| Crystal | Symmetry | System | Method | Remark | Result |
|---|---|---|---|---|---|
| tetragonal SrPdCuGe₂ | I-4m2 | - | vdW-DF-cx | - | density of states within about 0.2 eV of the Fermi energy 0.477 states/eV per atom |
| Rb2TeO4 | I4/mmm | - | SevenNet-0 (machine-learned potential) | - | lowest zone-center optical phonon frequency (negative if imaginary) 87.81 1/cm |
| tetragonal Fe₄Ga | I4/m | (110) surface, top layer Ga, then Fe and, on the other side, top layer Fe, then Fe, Fe and Fe | DFT-r2SCAN | - | mean surface energy γ 2.16 J m⁻²; mean direction-averaged surface stress (tensile positive) 3.3 N/m |
| monoclinic RuMn₃Ag₂ | Pm | - | PBEsol+DMFT | - | largest paramagnetic-state d-shell local moment at long times 3.610 μB; largest instantaneous d-shell magnetic moment 3.752 μB |
| orthorhombic LaMgAuGa₂ | Imm2 | - | DFT-r2SCAN | - | size of the Mg NMR quadrupolar coupling CQ 5.43 MHz; highest ν_NQR(Mg) 1.54 MHz |
| hexagonal LaPdAs | P6₃/mmc | electrons as charge carriers | HSE06 + SOC | - | thermoelectric power at 900 K and a carrier density of 1e+20 cm⁻³ -8 μV K⁻¹; thermoelectric power at 900 K and a carrier density of 1e+21 cm⁻³ -83 μV K⁻¹ |
| RuCoPbO6 | P312 | at 6 GPa | v2-sregTM | - | magnetic moment 0.30 μB/atom |
| Ca2Sn3O8 | C2/m | - | DFT-r2SCAN | - | B0 122 GPa |
| cubic Cs₂KBiF₆ | Fm-3m | - | DFT-r2SCAN | - | theoretical smallest valence-to-conduction band separation at the same k-point 5.61 eV; theoretical Eg (with SOC) 4.47 eV |
| tetragonal Mg₂Sc₂Ni | I4/mmm | -2% isotropic strain within the (001) plane | MACE-MPA-0 (machine-learned potential) | - | lowest zone-center optical phonon frequency (negative if imaginary) 96.81 1/cm |
| orthorhombic Ag₆GeSi₂O₉ | P2₁2₁2₁ | - | DFT-HSE06 | - | theoretical band-gap energy 1.56 eV |
| trigonal NiBiTe | P3m1 | - | DFT-HSE06 | - | theoretical band-gap energy 0.00 eV |
| rhombohedral In₅AlN₆ | R3 | - | DFT-HSE06 | - | theoretical smallest direct gap 1.299 eV |
| orthorhombic LuSe₅ | Cmcm | - | optB88-vdW | - | density of states within about 0.4 eV of the Fermi energy 0.501 states/eV per atom |
| orthorhombic AlMoO₄ | Cmmm | (311) surface, top layer O, then O and AlMo, from the bulk band edges | DFT-HSE06 | - | surface electron affinity χ 5.56 eV |
| tetragonal Ni₂W(CN)₈ | I4/mcm | neutral missing W atom, tungsten chemical potential at its upper limit | DFT-r2SCAN | - | E_f (unrelaxed) 14.65 eV |
| CaMn2SnO6 | R3 | - | DFT-HSE06 | - | theoretical band-gap energy 1.64 eV |
| cubic CaYIr₄ | F-43m | - | DFT-r2SCAN | - | Ca 3d PDOS at EF (states/eV/Ca atom) 0.10; Y 4d PDOS at EF (states/eV/Y atom) 0.23; Ir 5d PDOS at EF (states/eV/Ir atom) 1.19 |
| tetragonal BiAlSeCl₄ | I-4 | - | r²SCAN shifted to the HSE06 gap + SOC | - | RI at 589 nm (polarization ⊥ c) 2.28; refractive index along the c axis at 589 nm 2.32 |
| monoclinic GaSbSeTe₂ | C2/m | - | r²SCAN+D3(BJ) | - | density ρ 5.632 g/cm^3; mean nearest-neighbour distance 2.580 Å; a-axis lattice constant 21.66 Å; b lattice parameter 4.186 Å; unit cell dimension c 6.841 Å; β (conventional cell) 92.16 ° |
| TiVTc4 | P4/mmm | (102) surface | DFT-PBEsol | - | work function 4.33 eV |
| β-Si3N4 | P63/m | C on Si's site next to Ti on Si's site | DFT-HSE06 | some electrons of C_Si–Ti_Si(-4) may be the host's own; C_Si–Ti_Si(-4) may not be converged; shallow levels aren't counted | lowest stable charge state q_min -4 e |
| RhInSb2 | P1 | - | r²SCAN+rVV10 | - | density ρ 7.86 g/cm^3; ΔE vs. competing phases 62 meV per atom; E_coh 3.88 eV per atom; electronic DOS g(EF) 0.17 per eV per atom |
| lithium niobate-type ZnGeO₃ | - | Li substituting for Zn, at the defect's most favorable μ limit | r²SCAN with HSE06 band edges | further charges may be stable | E_f(q = +1, EF = E_VBM) 2.33 eV; E_f(q = 0, EF = E_VBM) 1.97 eV; E_f(q = -1, EF = E_VBM) 2.65 eV |
| orthorhombic Ba₅Si₂N₆ | P2₁2₁2₁ | - | DFT-r2SCAN | - | average electron effective mass 1.00 m_0 |
| SrAl2O4 | P63 | interstitial O | r²SCAN with HSE06 band edges | further charges may be stable | N_unpaired (q = 0) 0.00; N_unpaired (q = -1) 1; N_unpaired (q = -2) 0.00 |
| rhombohedral InGaO₃ | R-3 | - | DFT-r2SCAN | - | mean linear thermal expansivity at 100 K 2.3 ppm/K; mean linear thermal expansivity at 200 K 5.2 ppm/K; mean linear thermal expansivity at 300 K 6.8 ppm/K; mean linear thermal expansivity at 400 K 7.6 ppm/K; mean linear thermal expansivity at 500 K 8.1 ppm/K; mean linear thermal expansivity at 700 K 8.5 ppm/K |
| tetragonal MgZnTe₂ | P-4m2 | - | r²SCAN+rVV10 | - | rms atomic displacement of magnesium per Cartesian direction at 0 K 0.062 Å; rms atomic displacement of zinc per Cartesian direction at 0 K 0.052 Å; rms atomic displacement of tellurium per Cartesian direction at 0 K 0.042 Å |
| tetragonal Ti₂CuSn | P4/mmm | - | DFT-r2SCAN | - | density ρ 6.92 g/cm^3; ΔE vs. competing phases 36 meV per atom; E_coh 4.41 eV per atom; electronic DOS g(EF) 0.28 per eV per atom |
| monoclinic Na₂NiSnO₄ | P2/c | start: r²SCAN | spin-polarised G0W0@r²SCAN (with r²SCAN+U's spin-orbit coupling added) | - | spin–orbit-corrected G₀W₀(r²SCAN) bandgap 3.50 eV; CBM spin splitting (G0W0+SOC, r²SCAN starting point) 0.00 eV; onset of unoccupied d states measured from the conduction band bottom (G0W0+SOC, r2SCAN starting point) 1.57 eV |
| RbF(100) deposited on Ba₂SnO₄(001) | - | - | r²SCAN+rVV10 | - | work of interfacial separation 0.855 J m⁻²; shortest interatomic distance across the interface 2.69 Å; interface dipole (ID) -0.377 eV |
| Y3Sc2Al3O12 | Ia-3d | - | DFT-r2SCAN | - | electron Fröhlich coupling constant 2.78; polaron binding energy for electrons 210 meV; electron-polaron mass m_pol 1.7 m_0; valence-band Fröhlich constant 4.30; polaronic binding energy of a hole 333 meV; polaron-renormalized hole effective mass 7.0 m_0 |